Calculated properties

Calculations on the (100) surface plane of LaS2 (No. 62) (d_slab = 4.0 Å) with HSE06 yield a mean distance to the nearest neighbour of 2.528 Å, a distance between the film's outermost nuclei of 2.902 Å and a shortest distance between two atoms of 2.101 Å.
With LDA, we obtain for L12 Pt3Ag (No. 221) a density of states within about 0.4 eV of the Fermi level of 0.917 states/eV per atom.